DFT results

Ruddlesden-Popper Ba2ZrO4 (I4/mmm) by PET-MAD-S 1.6 (machine-learned potential) → unit cell volume 236.7 Å³, number of atoms in the cell 14
BaSrGa4 (P6/mmm, no. 191) by WC → cell volume V 159.0 Å³, number of formula units Z 1, volume per atom 26.51 Å³